Within r2SCAN+U, Na3Ba2UO6 (C2/m) is found to have an electron m* at 19° relative to the a–b plane normal of 1.4 m₀, a me* at 19° from a of 3.4 m₀ and a b-axis electron effective mass of 3.6 m₀. Within r2SCAN+rVV10 with HSE06 band edges, tetragonal GeO2(100)/B1 LiF(100) is found to have a valence band offset of the film with respect to the substrate of -0.0216 eV and a conduction band offset of the film with respect to the substrate of -8.12 eV.